First-principles data

compound, symmetry, case, method, result
(011) Y4RhPt3 surface, Pmm2, "Pt termination above Y, Y, Pt and Rh and, on the other side, Pt termination above Y, Y and Rh", DFT (r2SCAN), mean surface energy 1.52 J/m²; mean tensile surface stress averaged over directions 0.6 N/m
rhombohedral GeTe, -, Mn dopant on a Ge site, r2SCAN+rVV10 with HSE06 band edges, unpaired electrons (charge 0) 5